{"compound": "Cd2ZnSe2S", "space_group": "Cmc2_1, no. 36", "system": "indium substituting for cadmium (In(Cd))", "method": "r2SCAN+rVV10 with HSE06 band edges", "transition level above valence band (+1/0) [eV]": 2.00, "transition level below conduction band (+1/0) [eV]": 0.02}
{"compound": "Sr2ZnS3", "space_group": "Pnma", "system": "Zn on S's site, site 4c at 0.01 0.25 0.4", "method": "r2SCAN with HSE06 band edges", "transition level above valence band (-1/-2) [eV]": 2.89, "transition level below conduction band (-1/-2) [eV]": 0.49}
{"compound": "tetragonal zirconium dioxide", "system": "iron substituting for zirconium (Fe(Zr))", "method": "r2SCAN with HSE06 band edges", "remark": "further charges may be stable", "transition level above valence band (+3/+1) [eV]": 0.98, "transition level below conduction band (+3/+1) [eV]": 4.72, "transition level above valence band (+1/-1) [eV]": 1.48, "transition level below conduction band (+1/-1) [eV]": 4.22}
{"compound": "10H-zinc sulphide", "system": "antisite zinc on the sulfur sublattice (Zn(S)), site 2a at 0 0 0.28", "method": "HSE06", "transition level above valence band (+2/+1) [eV]": 1.89, "transition level below conduction band (+2/+1) [eV]": 1.49, "transition level above valence band (+1/0) [eV]": 2.06, "transition level below conduction band (+1/0) [eV]": 1.32, "transition level above valence band (0/-1) [eV]": 2.99, "transition level below conduction band (0/-1) [eV]": 0.40}
{"compound": "monoclinic gallium(III) oxide", "system": "oxygen–zirconium defect pair (O(i)–Zr(Ga))", "method": "r2SCAN", "transition level above valence band (+2/+1) [eV]": 0.01, "transition level above valence band (+1/-1) [eV]": 1.53}
{"compound": "BeSiP2", "space_group": "I-42d, no. 122", "system": "antisite silicon on the beryllium sublattice (Si(Be))", "method": "r2SCAN with HSE06 band edges", "remark": "further charges may be stable", "transition level above valence band (+2/+1) [eV]": 1.53, "transition level below conduction band (+2/+1) [eV]": 0.34}
{"compound": "Zr2ON2", "space_group": "P1, no. 1", "system": "hydrogen interstitial defect (H(i))", "method": "r2SCAN with HSE06 band edges", "transition level above valence band (+1/-1) [eV]": 2.00, "transition level below conduction band (+1/-1) [eV]": 0.65}
{"compound": "BaCu2GeSe4", "space_group": "P3_121, no. 152", "system": "potassium substituting for barium (K(Ba))", "method": "HSE06", "transition level above valence band (0/-1) [eV]": 0.06, "transition level below conduction band (0/-1) [eV]": 1.61}
{"compound": "BaB2Se4", "space_group": "Cccm, no. 66", "system": "native selenium interstitial (Se(i))", "method": "r2SCAN+rVV10 with HSE06 band edges", "transition level above valence band (+2/0) [eV]": 0.60, "transition level below conduction band (+2/0) [eV]": 1.94, "transition level above valence band (0/-1) [eV]": 2.28, "transition level below conduction band (0/-1) [eV]": 0.26}
{"compound": "Mg2GaSbN4", "space_group": "Pmn2_1, no. 31", "system": "hydrogen interstitial defect (H(i))", "method": "r2SCAN with HSE06 band edges", "transition level above valence band (+1/0) [eV]": 2.61, "transition level below conduction band (+1/0) [eV]": 0.03}
{"compound": "a-Al25Si12.5O62.5", "system": "copper interstitial defect (Cu(i)), mean over sites", "method": "r2SCAN", "remark": "the same calculation in HSE06 failed its lab check; a learned potential made the glass", "transition level above valence band (+2/+1) [eV]": 0.54, "transition level above valence band (+1/0) [eV]": 3.72, "transition level above valence band (0/-1) [eV]": 2.79, "transition level above valence band (+1/-1) [eV]": 3.25}
{"compound": "Sr3GeO", "space_group": "Pnma, no. 62", "system": "nitrogen substituting for germanium (N(Ge))", "method": "HSE06", "transition level above valence band (+1/0) [eV]": 0.40, "transition level below conduction band (+1/0) [eV]": 0.33, "transition level above valence band (0/-1) [eV]": 0.72, "transition level below conduction band (0/-1) [eV]": 0.01}
{"compound": "Ag2Ti4O9", "space_group": "C2/m, no. 12", "system": "chlorine substituting for oxygen (Cl(O)), site 4i at 0.48 0 0.14", "method": "HSE06", "transition level above valence band (+1/0) [eV]": 2.28, "transition level below conduction band (+1/0) [eV]": 0.89}
{"compound": "spinel Y2MgSe4", "system": "native yttrium interstitial (Y(i))", "method": "r2SCAN+rVV10 with HSE06 band edges", "remark": "further charges may be stable", "transition level above valence band (+3/+2) [eV]": 1.60, "transition level below conduction band (+3/+2) [eV]": 0.57, "transition level above valence band (+2/+1) [eV]": 2.07, "transition level below conduction band (+2/+1) [eV]": 0.10, "transition level above valence band (+1/0) [eV]": 2.13, "transition level below conduction band (+1/0) [eV]": 0.04}
{"compound": "CdBeSe2", "space_group": "Pna2_1, no. 33", "system": "aluminum substituting for beryllium (Al(Be))", "method": "DD-RSH-CAM", "remark": "further charges may be stable", "transition level above valence band (+1/-1) [eV]": 3.22, "transition level below conduction band (+1/-1) [eV]": 0.08}
{"compound": "ZnInAlO4", "space_group": "Cmcm, no. 63", "system": "aluminum vacancy (V(Al))", "method": "HSE06", "transition level above valence band (-2/-3) [eV]": 1.74, "transition level below conduction band (-2/-3) [eV]": 1.59}
{"compound": "ordered Ba0.5Sr0.5O", "space_group": "R-3m, no. 166", "system": "thulium substituting for strontium (Tm(Sr))", "method": "HSE06", "remark": "4f levels left out", "transition level above valence band (+1/0) [eV]": 4.00, "transition level below conduction band (+1/0) [eV]": 0.00}
{"compound": "ordered Hf0.5Zr0.5O2", "space_group": "Pc, no. 7", "system": "silicon substituting for hafnium (Si(Hf)), an ordered alloy", "method": "HSE06", "remark": "some electrons of Si_Hf(-2) may be the host's own", "transition level above valence band (-1/-2) [eV]": 4.96, "transition level below conduction band (-1/-2) [eV]": 0.62}
{"compound": "hexagonal boron nitride", "system": "hydrogen–hydrogen defect pair (H(i)–H(i))", "method": "PBE0", "transition level above valence band (0/-2) [eV]": 5.26}
{"compound": "MgHgCd2S4", "space_group": "I-42m, no. 121", "system": "magnesium vacancy (V(Mg))", "method": "DD-RSH-CAM", "transition level above valence band (+4/+2) [eV]": 0.65, "transition level below conduction band (+4/+2) [eV]": 2.14, "transition level above valence band (+2/0) [eV]": 1.24, "transition level below conduction band (+2/0) [eV]": 1.55, "transition level above valence band (0/-2) [eV]": 1.74, "transition level below conduction band (0/-2) [eV]": 1.06}
{"compound": "Mg2Zn3SeS4", "space_group": "I-4m2, no. 119", "system": "fluorine substituting for selenium (F(Se))", "method": "HSE06", "transition level above valence band (+1/0) [eV]": 2.60, "transition level below conduction band (+1/0) [eV]": 0.93, "transition level above valence band (0/-1) [eV]": 3.12, "transition level below conduction band (0/-1) [eV]": 0.41}
{"compound": "As2SeS2", "space_group": "P21/c", "system": "As vacancy, site 4e at 0.29 0.67 0.98", "method": "HSE06", "transition level above valence band (+1/-1) [eV]": 0.90, "transition level below conduction band (+1/-1) [eV]": 0.89, "transition level above valence band (-1/-3) [eV]": 1.71, "transition level below conduction band (-1/-3) [eV]": 0.08}
{"compound": "sulvanite (Cu3VS4)", "system": "sulfur vacancy (Vac(S))", "method": "HSE06", "remark": "further charges may be stable", "transition level above valence band (+1/0) [eV]": 0.76, "transition level below conduction band (+1/0) [eV]": 1.28}
{"compound": "trirutile-type lithium hexafluorogermanate", "system": "native fluorine interstitial (F(i))", "method": "r2SCAN with HSE06 band edges", "transition level above valence band (+1/0) [eV]": 1.35, "transition level below conduction band (+1/0) [eV]": 7.47, "transition level above valence band (0/-1) [eV]": 3.37, "transition level below conduction band (0/-1) [eV]": 5.44}
{"compound": "Ca2Zr3O8", "space_group": "C2/m, no. 12", "system": "fluorine substituting for oxygen (F(O)), site 4i at 0.4 0 0.57", "method": "r2SCAN with HSE06 band edges", "remark": "further charges may be stable", "transition level above valence band (+1/0) [eV]": 4.70, "transition level below conduction band (+1/0) [eV]": 0.70}
{"compound": "calcium magnesium tungstate (Ca2MgWO6)", "space_group": "P2_1/c, no. 14", "system": "lanthanum substituting for calcium (La(Ca))", "method": "r2SCAN with HSE06 band edges", "remark": "further charges may be stable", "transition level above valence band (+1/0) [eV]": 3.95, "transition level below conduction band (+1/0) [eV]": 0.90}
{"compound": "beta-silicon nitride", "system": "magnesium–carbon defect pair (Mg(Si)–C(N))", "method": "PBE0", "remark": "C_N–Mg_Si can rearrange into a lower defect", "transition level above valence band (+2/+1) [eV]": 0.66, "transition level above valence band (+1/0) [eV]": 1.00, "transition level above valence band (0/-1) [eV]": 1.98, "transition level above valence band (-1/-2) [eV]": 3.09, "transition level above valence band (-2/-3) [eV]": 3.79}
{"compound": "Ge5Si11", "space_group": "Cm", "system": "Ge vacancy, site 2a at 0.87 0 0.06", "method": "r2SCAN with HSE06 band edges", "transition level above valence band (0/-1) [eV]": 0.57, "transition level below conduction band (0/-1) [eV]": 0.48, "transition level above valence band (-1/-2) [eV]": 0.93, "transition level below conduction band (-1/-2) [eV]": 0.12}
{"compound": "ZnGa2GeN4", "space_group": "I-42m, no. 121", "system": "antisite germanium on the gallium sublattice (Ge(Ga))", "method": "HSE06", "transition level above valence band (+1/0) [eV]": 2.96, "transition level below conduction band (+1/0) [eV]": 0.03}
{"compound": "Ag6Mo10O33", "space_group": "P-1, no. 2", "system": "strontium substituting for silver (Sr(Ag)), site 2i at 0.16 0.48 0.21", "method": "r2SCAN with HSE06 band edges", "remark": "further charges may be stable", "transition level above valence band (+1/0) [eV]": 2.42, "transition level below conduction band (+1/0) [eV]": 0.70}
{"compound": "cubic STO", "space_group": "Pm-3m, no. 221", "system": "niobium substituting for titanium (Nb(Ti))", "method": "HSE06", "remark": "further charges may be stable; The perfect crystal gains by a distortion that a defect or a carrier set off in another calculation, so it is probably unstable at 0 K, and these numbers are for the undistorted form", "transition level above valence band (+1/0) [eV]": 3.34, "transition level below conduction band (+1/0) [eV]": 0.00}
{"compound": "ordered Ge0.5Si0.5O2", "space_group": "P3_121, no. 152", "system": "oxygen vacancy (V(O)), site 6c at 0.11 0.7 0.28", "method": "DD-RSH-CAM", "remark": "further charges may be stable", "transition level above valence band (+2/0) [eV]": 4.42, "transition level below conduction band (+2/0) [eV]": 4.92}